DFT results

When the (001) face of Sc-W-Mn compound Sc2WMn3 (space group C2/m) (outermost layer a half layer of Mn, subsurface Sc) is calculated with r2SCAN, the out-of-plane displacement of outer manganese atoms (positive away from the slab centre) is 0.02 Å.